| formula | symmetry | functional | remark | result |
|---|---|---|---|---|
| SiAsCl | R3m | r²SCAN+rVV10 | - | volume of the conventional unit cell (hexagonal axes) 221.4 Å³; number of formula units Z 3 |
| Y2CuZnSb2O2 | P-4m2 | HSE06 | - | cell volume (Z = 1) 153.0 Å³ |
| RbO3Cl | R3m | PBEsol | doubtful: it relaxed to a cell whose proportions differ from the given one's by over 8% | cell volume (hexagonal axes, 15 atoms) 252.5 Å³ |
| rhombohedral ScRbO2 | R-3m, no. 166 | SevenNet-l3i5 (machine-learned potential) | - | unit cell volume (hexagonal axes) 180.8 Å³; number of atoms in the cell 12 |
| trigonal BaBAsO5 | P3121, no. 152 | r2SCAN | - | cell volume 330.7 Å³; number of formula units Z 3 |
| BaRuAs | P4/nmm | optB88-vdW | - | cell volume (6 atoms) 172.1 Å³ |
| monoclinic LiSrBO3 | P21/c, no. 14 | r2SCAN | - | conventional cell volume (Z = 4) 280.8 Å³ |
| cubic MgPtNiIn | F-43m, no. 216 | vdW-DF3-opt2 | - | cell volume V 250.9 Å³; number of atoms in the cell 16; volume per atom 15.68 Å³ |
| tetragonal Mg6NiPtPd4 | I4/mmm, no. 139 | HSE06 | - | volume of the conventional unit cell 370.3 Å³; number of formula units Z 2 |
| monoclinic Mg4PtAu3Ga2 | C2, no. 5 | r2SCAN | - | volume of the unit cell 368.7 Å³; number of formula units Z 2 |
| Hf4CoGa | P4/mcc | SevenNet-0 (machine-learned potential) | - | unit cell volume 228.1 Å³; number of formula units Z 2; volume per atom 19.00 Å³ |
| tetragonal VN | I41md, no. 109 | r2SCAN | - | unit-cell volume (Z = 4) 67.80 Å³ |
| hexagonal LiHg3 | P63/mmc, no. 194 | LDA | - | cell volume V 154.1 Å³; number of formula units Z 2 |
| CdZn4Te5 | P3m1 | r2SCAN | - | unit cell volume 597.2 Å³; number of formula units Z 2; volume per atom 29.86 Å³ |
| monoclinic CaScCuSe3 | P21/m, no. 11 | PBEsol | - | cell volume V 255.0 Å³; number of formula units Z 2 |
| tetragonal Ti5Co4Ag | P4/mmm, no. 123 | SevenNet-l3i5 (machine-learned potential) | - | unit cell volume 139.7 Å³; number of atoms in the cell 10 |
| chalcopyrite AgGaS2 | - | r2SCAN | - | cell volume V (16 atoms) 344.5 Å³ |
| orthorhombic Ag2MgGeS2Se2 | Fmm2, no. 42 | HSE06 | - | unit cell volume (Z = 4) 776.8 Å³ |
| tetragonal ScZrF7 | P42nm, no. 102 | r2SCAN | - | unit-cell volume (18 atoms) 249.8 Å³ |
| Ni2SiO4 | Fd-3m | r²SCAN+U+rVV10 | - | volume of the conventional unit cell 519.1 Å³; number of formula units Z 8; volume per atom 9.270 Å³ |
| Sr3ScPt4 | P4/mmm | PBEsol | - | unit cell volume 174.9 Å³; number of formula units Z 1; volume per atom 21.86 Å³ |
| orthorhombic GaAlAs2 | Pmn21, no. 31 | r2SCAN | - | unit-cell volume 182.6 Å³; number of atoms in the cell 8 |
| orthorhombic Ru8GaGe2 | Immm, no. 71 | HSE06 | - | volume of the conventional unit cell (Z = 2) 302.8 Å³ |
| orthorhombic SbSF | Pmc21, no. 26 | r²SCAN+D4 | - | unit cell volume (12 atoms) 258.4 Å³ |
| orthorhombic Co2Al | Cmmm, no. 65 | MEAM (force field) | doubtful: it relaxed to a cell whose proportions differ from the given one's by over 8% | cell volume (12 atoms) 142.5 Å³; volume per atom 11.88 Å³ |
| NbMo3Cu2Al6 | P3m1 | PET-OMat-S (machine-learned potential) | - | unit cell volume (Z = 1) 174.5 Å³ |
| tetragonal LaCu2O4 | I41/a, no. 88 | r2SCAN | - | cell volume (28 atoms) 336.3 Å³ |
| tetragonal CaMg2BN3 | I4/mmm, no. 139 | LDA | - | volume of the conventional unit cell 328.9 Å³; number of formula units Z 4 |
| rhombohedral TiTa2NbN4 | R3m, no. 160 | PBE | - | cell volume (hexagonal axes) 252.2 Å³; number of atoms in the cell 24 |
| tetragonal Cs2ClBr | P4/mmm, no. 123 | r²SCANh | - | unit cell volume (4 atoms) 183.8 Å³; volume per atom 45.96 Å³ |
| monoclinic TiWGa6 | C2/m, no. 12 | PBE | - | unit cell volume 250.2 Å³; number of formula units Z 2 |
| trigonal PdAuIn2 | P-3m1, no. 164 | PBEsol | - | unit cell volume (4 atoms) 83.22 Å³; volume per atom 20.81 Å³ |